Calculated properties

HSE06 run on Na3Np2NbN6 (space group P-1) finished: calculated E_gap = 1.00 eV
GW (G0W0 from HSE06) run on double perovskite MgLa2GeO6, external pressure of 10 GPa finished: calculated E_gap = 6.76 eV